Simulation summary

With r2SCAN+rVV10, we obtain for Cs3Ac2PaTe6 in C2/m a n(Pa 5f) per atom summed over filled states of 2.0, an occupied Pa 5f band center relative to the Fermi level of -0.62 eV, a n(Te 5s) per atom summed over filled states of 1.7, an occupied Te 5s band center relative to the Fermi level of -11.75 eV, a n(Te 5p) per atom summed over filled states of 4.7 and an occupied Te 5p band center relative to the Fermi level of -3.24 eV.
Calculations on orthorhombic Sr3In2Sn2 in Immm, No. 71 with DFT (r2SCAN) yield a n(In 5s) per atom summed over filled states of 1.2, an occupied In 5s band center relative to the Fermi level of -6.05 eV, a n(In 5p) per atom summed over filled states of 2.6, an occupied In 5p band center relative to the Fermi level of -2.43 eV, a n(Sn 5s) per atom summed over filled states of 1.5 and an occupied Sn 5s band center relative to the Fermi level of -7.27 eV.
With DFT (r2SCAN), we obtain for orthorhombic Y7NiSe5 in Cmcm, No. 63 a n(Y 4d) per atom summed over filled states of 2.1, an occupied Y 4d band center relative to the Fermi level of -2.90 eV, a n(Ni 3d) per atom summed over filled states of 8.8, an occupied Ni 3d band center relative to the Fermi level of -1.80 eV, a n(Se 4p) per atom summed over filled states of 4.6 and an occupied Se 4p band center relative to the Fermi level of -5.08 eV.
With DFT (r2SCAN), we obtain for tetragonal ScTi2Co2 in I4/mmm, No. 139 a n(Sc 3d) per atom summed over filled states of 1.7, an occupied Sc 3d band center relative to the Fermi level of -1.71 eV, a n(Ti 3d) per atom summed over filled states of 3.0, an occupied Ti 3d band center relative to the Fermi level of -1.64 eV, a n(Co 3d) per atom summed over filled states of 7.9 and an occupied Co 3d band center relative to the Fermi level of -1.94 eV.
With r2SCAN+U+rVV10, we obtain for hexagonal TiH2Br3 in P6_3/mmc, No. 194 a n(Ti 3d) per atom summed over filled states of 2.5, an occupied Ti 3d band center relative to the valence band maximum of -2.40 eV, a n(H 1s) per atom summed over filled states of 1.0, an occupied H 1s band center relative to the valence band maximum of -4.78 eV, a n(Br 4p) per atom summed over filled states of 5.4 and an occupied Br 4p band center relative to the valence band maximum of -2.71 eV.
Calculations on cubic Ba2HfTiO6 in Fm-3m, No. 225 with DFT (r2SCAN) yield a n(O 2p) per atom summed over filled states of 5.1 and an occupied O 2p band center relative to the valence band maximum of -1.87 eV.
With DFT (r2SCAN), we obtain for hexagonal Y3IrAl3SnSi in P-6, No. 174 a n(Sn 5s) per atom summed over filled states of 1.2, an occupied Sn 5s band center relative to the Fermi level of -8.26 eV, a n(Sn 5p) per atom summed over filled states of 3.0, an occupied Sn 5p band center relative to the Fermi level of -2.92 eV, a n(Si 3p) per atom summed over filled states of 3.1 and an occupied Si 3p band center relative to the Fermi level of -3.03 eV.
With DFT (r2SCAN), we obtain for tetragonal Ca2RuAgN in P4/mmm, No. 123 a n(Ru 4d) per atom summed over filled states of 7.2, an occupied Ru 4d band center relative to the Fermi level of -2.01 eV, a n(Ag 4d) per atom summed over filled states of 9.9, an occupied Ag 4d band center relative to the Fermi level of -4.88 eV, a n(N 2p) per atom summed over filled states of 4.3 and an occupied N 2p band center relative to the Fermi level of -4.55 eV.